Calculated properties

| Formula | Space group | Case | Functional | Remark | Result |
|---|---|---|---|---|---|
| SrCe5P6 | C2/m | - | r2SCAN+rVV10 | - | avg. Bader vol. (Sr) 18.6 Å3; avg. Bader vol. (Ce) 21.0 Å3; avg. Bader vol. (P) 31.5 Å3 |
| F5PbW | C2/c | - | r2SCAN+U shifted to the HSE06 gap | - | refractive index n for 589 nm light polarised at 14° to the c axis 1.70; refractive index at 589 nm for light polarized at 6° to b 1.70; refractive index at 589 nm in a direction 34° from the a axis 1.73 |
| CGaHfNb | P-3m1 | - | r2SCAN+SOC | - | volume per atom 15 Å³ per atom |
| MgEr on SiGe(110) | - | - | r2SCAN with HSE06 band edges | this method failed its lab check; 4f levels left out | electron injection barrier 0.47 eV; hole injection barrier 0.56 eV |
| TiSi2-type Ge2Ti (311) | - | - | LDA | - | surface energy 1.6 J m-2 |
| GeMn2V (100) | Fm-3m | - | r2SCAN | - | surface energy 1.5 J m-2 |
| BrF3RbSb | P-1 | electrons as charge carriers | r2SCAN + SOC | - | absolute Seebeck coefficient S(T = 300 K) at doping level N = 1e+18 cm⁻³ -506 μV K⁻¹; absolute Seebeck coefficient S(T = 300 K) at doping level N = 1e+19 cm⁻³ -310 μV K⁻¹; absolute Seebeck coefficient S(T = 300 K) at doping level N = 1e+20 cm⁻³ -137 μV K⁻¹; absolute Seebeck coefficient S(T = 300 K) at doping level N = 1e+21 cm⁻³ -54 μV K⁻¹ |
| GaInO4Zn | P2/m | F on the O site neighboring Sn on the Ga site, compositionally ordered alloy | r2SCAN | - | metastable (0/+1) level relative to the valence band maximum 1.48 eV |